Simulation summary

1. Cd4O3S (Cm, no. 8): vdW-DF-cx (remark: doubtful: it includes the strain energy of another functional's geometry) excess enthalpy over a mechanical mixture of P63mc CdS and P63mc CdO 50.00 meV per atom
2. Zr(C2O4)(OH)2 (C2/c, no. 15), (10-1) surface plane, outermost layer O, subsurface H: r²SCAN surface energy 0.5 J m-2
3. Ba6Sr2Au (Fm-3m): r²SCAN (remark: metallic, and in good metals electrons carry most of the heat) bulk modulus divided by modulus of rigidity 2.06, longitudinal sound velocity 2.11 km/s, transverse elastic wave velocity v_t 1.14 km/s, Debye-averaged speed of sound 1.28 km/s, θ_Debye 97 K, minimum lattice thermal conductivity κ_min 0.16 W/(m·K)
4. ZnMnO(AsO4) (Pnma): r²SCAN+U B_0 68 GPa
5. As4BeMgSi2 (I-4, no. 82), at 300 K: r²SCAN κ_L along a 31 W/(m·K), b-direction phonon thermal conductivity k_ph 31 W/(m·K), phonon thermal conductivity parallel to c 30 W/(m·K)
6. F6MnZn2 (R3, no. 146): r²SCAN+U and HSE06 (remark: signs depend on the cell's orientation) piezoelectric stress coefficient e11 0.04 C/m2, piezoelectric stress coefficient e14 0.16 C/m2, piezoelectric stress coefficient e15 -0.06 C/m2, piezoelectric stress coefficient e22 -0.10 C/m2, piezoelectric stress coefficient e31 0.11 C/m2, piezoelectric stress coefficient e33 0.22 C/m2
7. FeGeMn2 (F-43m, no. 216): DFT-LDA (remark: doubtful) magnetic moment per atom 0.5 μB/atom
8. Al2Ge3Os2Ru (P-4n2, no. 118), (111) surface plane: r²SCAN electron work function 4.7 eV
9. LuO4Os (P-1, no. 2): r²SCAN largest on-site spin moment (sphere-integrated) 1.11 μ_B
10. α-Al2O3 (R-3c), Zr on Al's site next to interstitial H: HSE binding energy E_b (E_F at the VBM, positive means attraction) -0.24 eV, binding energy E_b (E_F at midgap, positive means attraction) -0.24 eV, binding energy E_b (E_F at the CBM, positive means attraction) 0.75 eV, binding energy E_b (neutral defects, positive means attraction) 3.45 eV
11. GeO5Sr3 (P4/ncc, no. 130): r²SCAN shifted to the HSE06 gap photon energy hν at the 1 per micron onset of direct absorption 4.70 eV, calculated energy difference ΔE (absorption onset minus band gap) 0.08 eV, photon energy hν at the 10 per micron onset of direct absorption 6.44 eV, coefficient of direct absorption for 589 nm light 0.00 per μm, photovoltaic efficiency limit of a 0.5 μm film from direct optical transitions 0.0 %
12. Cu4O2(SeO4)F2 (C2): r²SCAN+U calculated minimum direct band gap 2.07 eV
13. CeAg2ZnF8 (P-1): r²SCAN shortest Zn–F bond length 1.96 Å, shortest Ce–F bond length 2.17 Å, shortest Ag–F bond length 2.39 Å
14. InNZr2 (R-3m, no. 166): r²SCAN resistivity–mean free path product in the basal plane 17.84 10⁻¹⁶ Ω m², ρ_0λ along c 17.54 10⁻¹⁶ Ω m²
15. MnO(100) [Fm-3m] grown on TeO3(12-32) [R-3c]: r²SCAN+rVV10 with HSE06 band edges VBO (film relative to the substrate) 1.54 eV, CBO (film relative to the substrate) 1.40 eV
16. B4F2Nd4O11 (C2/c, no. 15): r²SCAN+rVV10 crystallographic density D_x 6.14 g/cc, E_compound − E_competing phases -9 meV per atom
17. CH glass (atomic ratio C:H = 84:16, 2.822 g/cm3): r²SCAN+rVV10 (remark: a learned potential made the glass; the glass is under strong stress; this method failed its lab check; its conductivities tend to be low) κ_AF at 300 K 1.99 W/(m·K), thermal diffusivity (300 K) 1.02 mm²/s
18. B3Ca4KO9 (Ama2, no. 40), electrons: HSE06+SOC maximum PF/τ at 300 K 3.0 ×10¹⁰ W/(m K² s), maximum PF/τ at 600 K 8.7 ×10¹⁰ W/(m K² s), maximum PF/τ at 900 K 16 ×10¹⁰ W/(m K² s)
19. CEu2Fe2Ge2 (C2/m, no. 12): r²SCAN per-atom electron population of the occupied Eu(5d) states 1.8, per-atom electron population of the occupied Eu(4f) states 6.7, centroid of the occupied Eu 4f PDOS (E_F = 0) -0.35 eV, per-atom electron population of the occupied Fe(3d) states 6.7, centroid of the occupied Fe 3d PDOS (E_F = 0) -2.64 eV, per-atom electron population of the occupied Ge(4s) states 1.4
20. Al2As4CdGe (I-4, no. 82): r²SCAN+rVV10 magnetic moment per atom 0.0 μB/atom
21. As2Ba (Pc, no. 7): r²SCAN magnetic moment per atom 0.0 μB/atom
22. La2GeMoO8 (I-4): r²SCAN B_0 132 GPa
23. Ca2Na3O6Ru (C2/m, no. 12), 99Ru Mössbauer spectrum: r²SCAN Ru Mössbauer isomer shift with respect to ruthenium metal -0.01 mm/s, ruthenium nuclear quadrupole coupling e²Qq -0.14 mm/s, V_zz at the Ru nucleus -1.84 ×10²¹ V/m², Ru-site field-gradient asymmetry parameter 0.24
24. Li2MnS6Ti2 (C2/m, no. 12): HSE calculated minimum direct band gap 1.08 eV